First-principles data

At the r²SCAN+DMFT at 600 K with U = 6.2 eV and a fixed double counting level, MgFe3Ni4Sb4 (P-43m) (u: 6.2, double counting: fixed, bands: r2scan, kelvin: 600) shows a relative DMFT spectral weight of the magnetic ions at the poorer gap edge (taken as 0 for no gap or a gap set by a wide band) of 0.00 %.
At the r2SCAN level, Ag₃CrO₄F (P4̄3m, no. 215) shows a static k value of 10.8.